DFT results

1. orthorhombic BiMg$_2$IrO$_8$ (Cmmm): r²SCAN energy above hull (E$_{hull}$) 62 meV/atom, atomization energy per atom 4.43 eV per atom, electronic DOS g(E$_F$) 0.15 per eV per atom, bare Sommerfeld coefficient 4.2 mJ/(mol K²), D$_{calc}$ 6.91 g cm⁻³, ΔH$_f$ (incl. SOC) -1.439 eV per atom
2. tetragonal Dy$_2$FeGa$_8$ (P4/mmm): r²SCAN energy above hull (E$_{hull}$) 16 meV/atom, electronic DOS g(E$_F$) 0.32 per eV per atom, bare Sommerfeld coefficient 8.4 mJ/(mol K²), D$_{calc}$ 7.93 g cm⁻³, μ$_{net}$ without 4f moments 0.00 μB per formula unit
3. Mg4SnBi (C2/m): r²SCAN energy above hull (E$_{hull}$) 89 meV/atom, atomization energy per atom 2.24 eV per atom, electronic DOS g(E$_F$) 0.37 per eV per atom, bare Sommerfeld coefficient 5.22 mJ/(mol K²), D$_{calc}$ 4.30 g cm⁻³, ΔH$_f$ (incl. SOC) -0.160 eV per atom
4. tetragonal La$_2$MgPd$_4$Zn$_3$ (P$\bar{4}$m2): r²SCAN energy above hull (E$_{hull}$) 42 meV/atom, atomization energy per atom 3.71 eV per atom, electronic DOS g(E$_F$) 0.45 per eV per atom, bare Sommerfeld coefficient 10.5 mJ/(mol K²), D$_{calc}$ 7.78 g cm⁻³
5. cubic ScIrBi (F$\bar{4}$3m): r²SCAN energy above hull (E$_{hull}$) 54 meV/atom, atomization energy per atom 5.17 eV per atom, electronic DOS g(E$_F$) 0.80 per eV per atom, bare Sommerfeld coefficient 5.67 mJ/(mol K²), D$_{calc}$ 11.09 g cm⁻³, ΔH$_f$ (incl. SOC) -0.631 eV per atom
6. tetragonal Co$_4$NiRhIr$_2$ (P4/mmm): r²SCAN energy above hull (E$_{hull}$) 59 meV/atom, atomization energy per atom 5.37 eV per atom, electronic DOS g(E$_F$) 0.78 per eV per atom, bare Sommerfeld coefficient 14.72 mJ/(mol K²), D$_{calc}$ 13.08 g cm⁻³, ΔH$_f$ (incl. SOC) 0.036 eV per atom
7. orthorhombic VIrB$_3$ (Cmcm): r²SCAN energy above hull (E$_{hull}$) 102 meV/atom, atomization energy per atom 6.54 eV per atom, electronic DOS g(E$_F$) 0.31 per eV per atom, bare Sommerfeld coefficient 3.70 mJ/(mol K²), D$_{calc}$ 10.38 g cm⁻³, ΔH$_f$ (incl. SOC) -0.457 eV per atom
8. orthorhombic Ag$_4$Au$_3$Zn$_4$ (Imm2): r²SCAN energy above hull (E$_{hull}$) 41 meV/atom, atomization energy per atom 2.62 eV per atom, electronic DOS g(E$_F$) 0.24 per eV per atom, bare Sommerfeld coefficient 6.4 mJ/(mol K²), D$_{calc}$ 11.87 g cm⁻³, ΔH$_f$ (incl. SOC) -0.115 eV per atom
9. tetragonal BaCuAg (I$\bar{4}$m2): r²SCAN energy above hull (E$_{hull}$) 54 meV/atom, atomization energy per atom 3.06 eV per atom, electronic DOS g(E$_F$) 0.48 per eV per atom, bare Sommerfeld coefficient 3.39 mJ/(mol K²), D$_{calc}$ 6.26 g cm⁻³
10. hexagonal ScMn$_3$Rh$_3$P$_4$ (P$\bar{6}$m2): r²SCAN energy above hull (E$_{hull}$) 14 meV/atom, atomization energy per atom 4.87 eV per atom, electronic DOS g(E$_F$) 0.14 per eV per atom, bare Sommerfeld coefficient 3.5 mJ/(mol K²), D$_{calc}$ 6.96 g cm⁻³
11. rock-salt AgF: r²SCAN energy above hull (E$_{hull}$) 20 meV/atom, atomization energy per atom 3.01 eV per atom, electronic DOS g(E$_F$) 0.06 per eV per atom, bare Sommerfeld coefficient 0.26 mJ/(mol K²), D$_{calc}$ 7.07 g cm⁻³ [experiment: cohesive energy 135.5 kcal/mol (NaCl type), density 7.076 g/cm³ (rock salt (B1))]
12. Pt2GaGe (Pmmn): r²SCAN energy above hull (E$_{hull}$) 33 meV/atom, atomization energy per atom 5.10 eV per atom, electronic DOS g(E$_F$) 0.33 per eV per atom, bare Sommerfeld coefficient 3.08 mJ/(mol K²), D$_{calc}$ 13 g cm⁻³, ΔH$_f$ (incl. SOC) -0.549 eV per atom
13. monoclinic NiPd$_3$Si$_4$ (P2$_1$/m): r²SCAN energy above hull (E$_{hull}$) 37 meV/atom, atomization energy per atom 4.93 eV per atom, electronic DOS g(E$_F$) 0.26 per eV per atom, bare Sommerfeld coefficient 4.96 mJ/(mol K²), D$_{calc}$ 7.22 g cm⁻³
14. rhombohedral La$_7$SbBr$_{12}$ (R$\bar{3}$): r2SCAN+rVV10 energy above hull (E$_{hull}$) 70 meV/atom, atomization energy per atom 4.47 eV per atom, electronic DOS g(E$_F$) 0.37 per eV per atom, bare Sommerfeld coefficient 17.4 mJ/(mol K²), D$_{calc}$ 4.84 g cm⁻³, ΔH$_f$ (incl. SOC) -1.959 eV per atom
15. trigonal NiIr$_2$Ga$_3$ (P$\bar{3}$m1): r²SCAN energy above hull (E$_{hull}$) 57 meV/atom, atomization energy per atom 4.95 eV per atom, electronic DOS g(E$_F$) 0.25 per eV per atom, bare Sommerfeld coefficient 3.54 mJ/(mol K²), D$_{calc}$ 13.49 g cm⁻³, ΔH$_f$ (incl. SOC) -0.365 eV per atom
16. orthorhombic MgMnZn$_6$ (Pmm2): r²SCAN energy above hull (E$_{hull}$) 52 meV/atom, atomization energy per atom 1.78 eV per atom, electronic DOS g(E$_F$) 0.28 per eV per atom, bare Sommerfeld coefficient 5.20 mJ/(mol K²), D$_{calc}$ 6.60 g cm⁻³
17. orthorhombic Ag$_3$BS$_4$ (Pmn2$_1$): r²SCAN energy above hull (E$_{hull}$) 96 meV/atom, atomization energy per atom 3.48 eV per atom, electronic DOS g(E$_F$) 0.69 per eV per atom, bare Sommerfeld coefficient 13.04 mJ/(mol K²), D$_{calc}$ 5.01 g cm⁻³
18. trigonal Ac$_3$ZnFe$_2$O$_9$ (P$\bar{3}$m1): r2SCAN+U energy above hull (E$_{hull}$) 12 meV/atom, electronic DOS g(E$_F$) 0.11 per eV per atom, bare Sommerfeld coefficient 3.8 mJ/(mol K²), D$_{calc}$ 8.87 g cm⁻³, ΔH$_f$ (incl. SOC) -2.747 eV per atom
19. La4GdSe5 (R-3m): r2SCAN+rVV10 energy above hull (E$_{hull}$) 6 meV/atom, atomization energy per atom 5.70 eV per atom, electronic DOS g(E$_F$) 0.58 per eV per atom, bare Sommerfeld coefficient 13.7 mJ/(mol K²), D$_{calc}$ 6.73 g cm⁻³
20. monoclinic Pt$_3$Ag$_7$ (C2/m): r²SCAN energy above hull (E$_{hull}$) 44 meV/atom, atomization energy per atom 3.72 eV per atom, electronic DOS g(E$_F$) 0.32 per eV per atom, bare Sommerfeld coefficient 7.4 mJ/(mol K²), D$_{calc}$ 13.47 g cm⁻³, ΔH$_f$ (incl. SOC) 0.011 eV per atom
21. La2Pd6AuB (C2/m): r²SCAN energy above hull (E$_{hull}$) 34 meV/atom, atomization energy per atom 4.91 eV per atom, electronic DOS g(E$_F$) 0.27 per eV per atom, bare Sommerfeld coefficient 6.3 mJ/(mol K²), D$_{calc}$ 9.81 g cm⁻³, ΔH$_f$ (incl. SOC) -0.704 eV per atom
22. monoclinic NaTl$_3$Tc$_2$O$_8$ (C2/m): r²SCAN energy above hull (E$_{hull}$) 16 meV/atom, atomization energy per atom 4.43 eV per atom, electronic DOS g(E$_F$) 0.13 per eV per atom, bare Sommerfeld coefficient 4.3 mJ/(mol K²), D$_{calc}$ 6.47 g cm⁻³, ΔH$_f$ (incl. SOC) -1.352 eV per atom
23. CrV3O10 (P-4m2): r2SCAN+U+rVV10 energy above hull (E$_{hull}$) 84 meV/atom, electronic DOS g(E$_F$) 0.22 per eV per atom, bare Sommerfeld coefficient 7.1 mJ/(mol K²), D$_{calc}$ 3.53 g cm⁻³
24. orthorhombic Hf$_2$RhPt (Cmcm): r²SCAN energy above hull (E$_{hull}$) 23 meV/atom, atomization energy per atom 7.02 eV per atom, electronic DOS g(E$_F$) 0.43 per eV per atom, bare Sommerfeld coefficient 4.04 mJ/(mol K²), D$_{calc}$ 14.98 g cm⁻³, ΔH$_f$ (incl. SOC) -1.065 eV per atom